{"formula": "C15 TaV2", "sg": "No. 227", "xc": "r2SCAN", "average Bader volume per Ta atom [Å3]": 18.1, "average Bader volume per V atom [Å3]": 13.3}
{"formula": "Ti2Co4Al3", "sg": "No. 164", "xc": "r2SCAN", "average Bader volume per Ti atom [Å3]": 9.6, "average Bader volume per Co atom [Å3]": 17.4, "average Bader volume per Al atom [Å3]": 8.8}
{"formula": "BaGdCuTe3", "sg": "Cmcm", "xc": "r2SCAN+rVV10", "average Bader volume per Ba atom [Å3]": 28.1, "average Bader volume per Gd atom [Å3]": 18.3, "average Bader volume per Cu atom [Å3]": 16.4, "average Bader volume per Te atom [Å3]": 41.4}
{"formula": "YRh2Ga3", "sg": "No. 191", "xc": "r2SCAN", "average Bader volume per Y atom [Å3]": 16.3, "average Bader volume per Rh atom [Å3]": 19.2, "average Bader volume per Ga atom [Å3]": 15.6}
{"formula": "Mo2CoB2", "sg": "No. 127", "xc": "r2SCAN", "average Bader volume per Mo atom [Å3]": 12.2, "average Bader volume per Co atom [Å3]": 10.4, "average Bader volume per B atom [Å3]": 8.3}
{"formula": "V5MoAl2", "sg": "No. 115", "xc": "r2SCAN", "average Bader volume per V atom [Å3]": 12.8, "average Bader volume per Mo atom [Å3]": 21.0, "average Bader volume per Al atom [Å3]": 13.2}
{"formula": "Sc6Ru5Au", "sg": "No. 71", "xc": "r2SCAN", "average Bader volume per Sc atom [Å3]": 10.1, "average Bader volume per Ru atom [Å3]": 22.9, "average Bader volume per Au atom [Å3]": 25.0}
{"formula": "tetragonal sodium tetrathioantimonate", "xc": "r2SCAN", "average Bader volume per Na atom [Å3]": 10.1, "average Bader volume per Sb atom [Å3]": 17.6, "average Bader volume per S atom [Å3]": 34.7}